Within LDA, ordered Mg$_{0.5}$Zn$_{0.5}$S$_{0.25}$Se$_{0.75}$ in P$\bar{4}$2$_{1}$m, #113 is found to have a unit cell volume (16 atoms) of 362.0 Å³. Within r2SCAN+D3(BJ)-ATM, Bi2LuO4F in C2/m is found to have a unit cell volume (Z = 2) of 227.9 Å³.